DFT results

Calculations on Fe3Co2Ni (P-3m1) with SevenNet-0 (machine-learned potential) yield a volume of the unit cell (Z = 1) of 69.56 Å³.